First-principles data

H-lanthanum orthoborate
functional: HSE06+D3
cell volume V: 124.9 Å³
number of atoms in the cell: 10

K₃OI (space group No. 221)
functional: MACE-MPA-0 (machine-learned potential)
cell volume (5 atoms): 159.6 Å³
volume per atom: 31.92 Å³

GaAg₃SiO₅ (space group No. 20)
functional: DFT (r2SCAN)
unit cell volume: 542.4 Å³
number of atoms in the cell: 40
volume per atom: 13.56 Å³

TaPb₂ScS₆ (space group No. 225)
functional: PET-OMat-S (machine-learned potential)
unit-cell volume (Z = 4): 942.8 Å³

Th3USb5 (space group P63/mcm)
functional: r²SCAN+rVV10
cell volume: 506.3 Å³
number of formula units Z: 2
volume per atom: 28.13 Å³

Mo2C (space group Pbcn)
functional: r²SCAN-L
cell volume V (Z = 4): 150.2 Å³

cubic perovskite calcium zirconium trioxide
functional: vdW-DF-cx
volume of the unit cell (5 atoms): 69.25 Å³
volume per atom: 13.85 Å³

Hf4B3C (space group Pm-3m)
functional: DFT-PBEsol
unit-cell volume (8 atoms): 106.4 Å³

PtTiS₂Se₂ (space group No. 164)
functional: DFT (LDA)
cell volume (Z = 1): 110.8 Å³

ZnRh₂Hf₂ (space group No. 71)
functional: DFT (r2SCAN)
unit cell volume (10 atoms): 172.2 Å³

Ga₂ZnNi (space group No. 164)
functional: DFT-PBEsol
cell volume V (4 atoms): 61.94 Å³
volume per atom: 15.48 Å³

Pb₅C₃Ge₂ (space group No. 156)
functional: MACE-MPA-0 (machine-learned potential)
unit cell volume: 234.3 Å³
number of atoms in the cell: 10